First-principles data

Formula, Space group, Functional, Result
BaLaNbO5, "P-1, #2", "PET-MAD, harmonic, on a structure that the potential relaxed and DFT didn't", "ω_upper/ω_lower of the lowest phonon gap (MLIP, 1 if none) 1.02; ZPE (MLIP) 53.6 meV per atom; vibrational entropy at 298 K from a machine-learning potential 203.2 J/(mol K)"
Ca3IrZn3, "C2/m, #12", r²SCAN, energy above the convex hull 33 meV per atom; E_coh per atom 2.89 eV/atom; DOS(EF) 0.54 per eV per atom; bare electronic specific heat coefficient γ 8.96 mJ/(mol K²); crystallographic density Dx 5.15 g/cm3; formation energy with SOC -0.344 eV/atom
Ni2PdGa2, "P4/mbm, #127", r²SCAN, energy above the convex hull 83 meV per atom; E_coh per atom 4.20 eV/atom; DOS(EF) 0.47 per eV per atom; bare electronic specific heat coefficient γ 5.60 mJ/(mol K²); crystallographic density Dx 9.40 g/cm3
SrSnB2S6, "R-3, #148", r²SCAN, isochoric molar heat capacity at 50 K 63 J/(mol K); isochoric molar heat capacity at 100 K 120 J/(mol K); isochoric molar heat capacity at 200 K 177 J/(mol K); isochoric molar heat capacity at 298 K 204 J/(mol K); isochoric molar heat capacity at 600 K 234 J/(mol K); isochoric molar heat capacity at 1000 K 243 J/(mol K)